* rhombohedral CdZn$_{3}$Se$_{2}$Te$_{2}$ (space group No. 160): r2SCAN+D3(BJ) volume of the conventional unit cell (hexagonal axes) 639.4 Å³, number of formula units Z 3
* rhombohedral PbZnSe$_{2}$ (space group No. 166): rev-vdW-DF2 conventional cell volume (hexagonal axes) 673.2 Å³, number of atoms in the cell 24
* FeCoNi (space group Imm2): GGA-PBEsol volume of the conventional unit cell (6 atoms) 63.94 Å³
* orthorhombic TiMo (space group No. 65): GGA-PBE unit cell volume 63.87 Å³, number of formula units Z 2
* monoclinic Fe$_{3}$Pd$_{8}$ (space group No. 12): r²SCAN unit-cell volume 315.5 Å³, number of formula units Z 2
* SrBiNO2 (space group I4/mcm): GGA-PBE cell volume (20 atoms) 312.8 Å³
* tetragonal Ni$_{3}$OsIr$_{2}$Pt$_{2}$ (space group No. 99): r²SCAN unit-cell volume 105.4 Å³, number of atoms in the cell 8, volume per atom 13.18 Å³
* Ca2STe (space group R3m): WC unit cell volume (hexagonal axes) 430.8 Å³, number of formula units Z 3
* orthorhombic FrInTe (space group No. 63): r2SCAN+rVV10 volume of the unit cell (Z = 4) 511.7 Å³, volume per atom 42.64 Å³
* C4H4N8 (space group P21/c): r²SCAN unit cell volume (Z = 2) 349.8 Å³, volume per atom 10.93 Å³
* HfTiAg (space group P4/nmm): GGA-PBEsol unit cell volume 108.9 Å³, number of formula units Z 2
* orthorhombic ZrPSe (space group No. 71): optPBE-vdW cell volume 236.6 Å³, number of atoms in the cell 12
* tetragonal Cd$_{2}$OTe (space group No. 122): GGA-PBEsol conventional cell volume (Z = 4) 375.2 Å³
* orthorhombic ordered MgSe$_{0.25}$Te$_{0.75}$ (space group No. 31): GGA-PBEsol volume of the unit cell 502.6 Å³, number of atoms in the cell 16
* rhombohedral K$_{3}$Ag$_{3}$SbAs (space group No. 160): HSE cell volume (hexagonal axes) 728.9 Å³, number of formula units Z 3
* YScAlInN4 (space group Pmm2): DFT-LDA volume of the conventional unit cell (Z = 1) 91.73 Å³, volume per atom 11.47 Å³